First-principles data

When the (211) surface of ZrTi2Sb (space group P42/mmc, #131) is calculated with r2SCAN meta-GGA, the surface energy is 1.37 J/m².
When the (0001) surface of Sc4In2O9 (space group P-3c1) is calculated with r2SCAN meta-GGA, the surface energy is 1.54 J/m².
We ran r2SCAN meta-GGA on the (132) surface of γ-trititanium pentoxide (top layer Ti3O5, then Ti3O5) and found that its surface energy is 1.47 J/m².
When the (11-21) surface of Cu2Al (space group P6122, #178) is calculated with r2SCAN meta-GGA, the surface energy is 1.49 J/m².
We ran r2SCAN meta-GGA on the (103) surface of MgZn3Se4 (space group I-42m) and found that its surface energy is 0.57 J/m².
When the (100) surface of fluorite-type CoSi2 (space group Fm-3m) (ending in half a plane of Co over 2 Si) is calculated with r2SCAN meta-GGA, the surface energy is 2.52 J/m².
We ran r2SCAN meta-GGA on the (010) surface of C54 titanium digermanide (space group Fddd, #70) (top layer Ge, then Ti) and found that its surface energy is 1.31 J/m².
When the (010) surface of Ca2YGaTe5 (space group Cmc21, #36) (top layer Te, then Te) is calculated with r2SCAN+rVV10, the surface energy is 0.39 J/m².